RaGdAgSe₃ [No. 63]
functional: r2SCAN+rVV10
magnetic transition temperature from mean-field theory (MFT): 2.5 K
asymptotic Curie temperature: -3.9 K

La5P4As, (001) film, about 11 Å thick ({110} on the underlying cubic axes), with Ce for the outermost La
functional: HSE06
vacuum work function: 3.57 eV

TaSb [Fm-3m], no spin
functional: r2SCAN+rVV10
volume: 22.0 Å3/atom

monoclinic RbH₂PO₄ [No. 11], hole transport
functional: r2SCAN with spin–orbit coupling
remark: The holes are so heavy that they may hop rather than move in bands, which the calculation assumes
maximum power factor per unit relaxation time (PF/τ) at room temperature: 8.2 ×10¹⁰ W/(m K² s)
maximum power factor per unit relaxation time (PF/τ) at 600 K: 13 ×10¹⁰ W/(m K² s)
maximum power factor per unit relaxation time (PF/τ) at 900 K: 13 ×10¹⁰ W/(m K² s)

Bi2Te3-type In₂Te₃ [No. 166], Ti_In, 1 in 14
functional: r2SCAN+D3(BJ)
ΔE_sub: -1.10 eV

Sr3Ga2GeSi [Imm2]
functional: r²SCAN
closest Ga–Ga contact distance: 2.44 angstrom
nearest-neighbour Ga–Si distance: 2.50 angstrom
nearest-neighbour Ga–Ge distance: 2.54 angstrom
nearest-neighbour Sr–Ga distance: 3.27 angstrom
nearest-neighbour Sr–Ge distance: 3.29 angstrom

Sc₆MgSb₂ [No. 189]
functional: r²SCAN
interband contribution to ε_2 at 3 eV: 11
interband contribution to ε_2 at 5 eV: 9.2

Ba₂N₂F [No. 15], at 300 K
functional: r²SCAN
remark: metallic, and in good metals electrons carry most of the heat; the lattice part leaves out scattering by electrons, so may be too high
a-axis lattice thermal conductivity: 1.0 W/(m K)
b-axis lattice thermal conductivity: 2.0 W/(m K)
c-axis lattice thermal conductivity: 2.4 W/(m K)

C₈H₂₀Cl₄N₂Pb [No. 14], O_Cl, site 4e at 0.23 0.07 0.15
functional: r2SCAN+rVV10 with HSE06 band edges
remark: further charges may be stable; By its imaginary polar vibration the perfect crystal would distort at 0 K, and these numbers are for the undistorted form
number of singly occupied orbitals in the 0 charge state: 1
number of singly occupied orbitals in the -1 charge state: 0.00

CdMoTeO₆ [No. 113], Mo_Te
functional: r2SCAN+rVV10 with HSE06 band edges
remark: further charges may be stable
PL FWHM (300 K, hole capture, initial charge +1): 0.64 eV

AgNb₄O₉(AsO₄) [No. 63]
functional: r²SCAN
per-atom electron population of the occupied Ag(4d) states: 9.9
Ag 4d-band center vs. VBM (occupied states): -0.92 eV
per-atom electron population of the occupied Nb(4d) states: 2.5
Nb 4d-band center vs. VBM (occupied states): -3.80 eV
per-atom electron population of the occupied As(4s) states: 0.5
As 4s-band center vs. VBM (occupied states): -9.37 eV

Ti₃Ga₂O [No. 213]
functional: r²SCAN
shear elastic modulus: 106 GPa
Young's modulus of elasticity: 261 GPa
Poisson ratio (ν): 0.23
ρ_calc: 6.25 g/cm³
incompressibility K: 164 GPa
elastic anisotropy (universal index): 0.01